DFT results

DFT (LDA) run on CsCl-type InRh, +0.8% equibiaxial strain in (110) finished: lowest ω_opt(Γ) (< 0 if imaginary) = 171.3 cm^-1